| Compound | Symmetry | Functional | Result |
|---|---|---|---|
| TbCeSe2S | Cmcm | r²SCAN+rVV10 | mean Bader charge (Ce) 1.85 e; mean Bader charge (Tb) 1.90 e; mean Bader charge (Se) -1.23 e; mean Bader charge (S) -1.28 e |
| NpCrHgO6 | C2/c | r²SCAN+U | mean Bader charge (Hg) 1.20 e; mean Bader charge (Cr) 2.06 e; mean Bader charge (Np) 2.82 e; mean Bader charge (O) -1.01 e |